Computed values

r²SCAN+rVV10 predicts that ordered Ba0.8Ca0.2Te [R-3m] (at a temperature of 600 K) has a median mean free path Λ of thermal energy carriers of 11 nm, a median speed of heat-carrying phonons of 1.5 km s⁻¹ and a τ_median of heat-conducting phonons of 6.6 ps.
r2SCAN gives Sr3CaPtO6 [R-3c] (at a temperature of 300 K) a median mean free path Λ of thermal energy carriers of 26 nm, a median speed of heat-carrying phonons of 2.9 km s⁻¹ and a τ_median of heat-conducting phonons of 7.6 ps.